Computed values

Pr3Si2O7Cl3 in P21, #4, absolute temperature 300 K
functional: r2SCAN
median mean free path of heat-carrying phonons: 21 nm
median group velocity of heat-carrying phonons: 2.8 km s⁻¹
median phonon scattering time for heat-carrying modes: 7.7 ps

Ca2NiCuN in P4/mmm
functional: r2SCAN
per-atom electron population of the occupied Ni(3d) states: 8.7
E_F-referenced center of mass of the occupied Ni 3d partial DOS: -2.28 eV
per-atom electron population of the occupied Cu(3d) states: 9.9
E_F-referenced center of mass of the occupied Cu 3d partial DOS: -2.85 eV
per-atom electron population of the occupied N(2p) states: 4.6
E_F-referenced center of mass of the occupied N 2p partial DOS: -4.12 eV

InZnNS in Pca21, #29
functional: r2SCAN
net magnetic moment μ: 0.0 μ_B/atom

Ti5PdSb2 in I4/mcm
functional: PBEsol
C33: 232.4 GPa
C44: 14.02 GPa
Poisson's ratio (Voigt–Reuss–Hill average): 0.363